Compound	Symmetry	Case	Method	Remark	Seebeck coefficient at 600 K and a carrier concentration of 1e+18 cm⁻³ [μV K⁻¹]	Seebeck coefficient at 600 K and a carrier concentration of 1e+19 cm⁻³ [μV K⁻¹]	Seebeck coefficient at 600 K and a carrier concentration of 1e+20 cm⁻³ [μV K⁻¹]	Seebeck coefficient at 600 K and a carrier concentration of 1e+21 cm⁻³ [μV K⁻¹]
Ba2Ti6O11N2	Cm	electrons	r2SCAN + SOC	-	-734	-535	-338	-147
AgCuAl2Te4	I-42m	free carriers (electrons)	r2SCAN + SOC	The undoped crystal's own electrons and holes change the coefficient by 10 μV/K or more up to 10¹⁸ per cm³ at 900 K, and the second set's often at heavier doping and lower temperature too. Those values hang on the gap, and on giving electrons and holes the same relaxation time. r2SCAN usually makes a gap too narrow. HSE06 gives these bands a gap of 1.30 eV	-455	-274	-133	-68